orthorhombic LaCuAuGa2 in Imm2 | r2SCAN | hyperbolic window width 0.00 eV | ⟨ε2^inter⟩ (800–2500 nm) 40
Y2RuGa8 in P4/mmm | r2SCAN | hyperbolic window width 0.00 eV | ⟨ε2^inter⟩ (800–2500 nm) 42
orthorhombic Sr3Ni in Cmcm | r2SCAN+rVV10 | hyperbolic window width 0.00 eV | ⟨ε2^inter⟩ (800–2500 nm) 32
orthorhombic Mg2HfIn3 in Cmmm | r2SCAN | hyperbolic window width 0.00 eV | ⟨ε2^inter⟩ (800–2500 nm) 34
tetragonal Ca2Pt3AuGe4 in P-4m2 | r2SCAN | hyperbolic window width 0.00 eV | ⟨ε2^inter⟩ (800–2500 nm) 39
Na3Pd3In2 in P-62m | r2SCAN | hyperbolic window width 0.00 eV | ⟨ε2^inter⟩ (800–2500 nm) 25
rhombohedral Sr2PdZnAl6 in R-3 | r2SCAN | hyperbolic window width 0.00 eV | ⟨ε2^inter⟩ (800–2500 nm) 39
orthorhombic V2Ru3Rh3 in Pmmm | r2SCAN | hyperbolic window width 0.00 eV | ⟨ε2^inter⟩ (800–2500 nm) 65
orthorhombic Y6Ag5Al in Cmmm | r2SCAN | hyperbolic window width 0.00 eV | ⟨ε2^inter⟩ (800–2500 nm) 32
hexagonal Hf5ZnBi3 in P6_3/mcm | r2SCAN | hyperbolic window width 0.00 eV | ⟨ε2^inter⟩ (800–2500 nm) 42
monoclinic La2V2N5 in C2/m | r2SCAN | hyperbolic window width 0.17 eV | ⟨ε2^inter⟩ (800–2500 nm) 5.0
ScZn2Sn2 in Cmcm | r2SCAN | hyperbolic window width 0.00 eV | ⟨ε2^inter⟩ (800–2500 nm) 52
orthorhombic LaPd5Si2 in Immm | r2SCAN | hyperbolic window width 0.00 eV | ⟨ε2^inter⟩ (800–2500 nm) 40
Mg6Pd5As in Immm | r2SCAN | hyperbolic window width 0.00 eV | ⟨ε2^inter⟩ (800–2500 nm) 47
Ti2CBi in P63/mmc | r2SCAN | hyperbolic window width 0.00 eV | ⟨ε2^inter⟩ (800–2500 nm) 31
monoclinic YNi3Zn9 in C2/m | r2SCAN | hyperbolic window width 0.00 eV | ⟨ε2^inter⟩ (800–2500 nm) 48
orthorhombic SrCa2Au4 in Immm | r2SCAN | hyperbolic window width 0.00 eV | ⟨ε2^inter⟩ (800–2500 nm) 19
trigonal Cr2TaO6 in P-31m | r2SCAN+U | hyperbolic window width 0.00 eV | ⟨ε2^inter⟩ (800–2500 nm) 3.5
monoclinic SrLa2Ni4Ga2 in C2/m | r2SCAN | hyperbolic window width 0.00 eV | ⟨ε2^inter⟩ (800–2500 nm) 38
tetragonal Th2SbN2 in I4/mmm | r2SCAN | hyperbolic window width 1.19 eV | ⟨ε2^inter⟩ (800–2500 nm) 1.1
tetragonal YbPd2As2 in I4/mmm | r2SCAN | hyperbolic window width 0.00 eV | ⟨ε2^inter⟩ (800–2500 nm) 26